DFT results

Formula  Symmetry  Functional  Elastic stiffness coefficient c<sub>44</sub> [GPa]  Poisson's ratio (Voigt–Reuss–Hill average)  Vickers hardness H<sub>V</sub> from an empirical formula [GPa]  Isotropic aggregate V<sub>P</sub> [km s⁻¹]  Speed of sound (shear waves, polycrystal) [km s⁻¹]  Debye temperature from elastic constants [K]
Al<sub>5</sub>As<sub>4</sub>Sb  I-4m2  PET-OMat-S (machine-learned potential)  46.50  0.257  5.526  5.483  3.135  355.6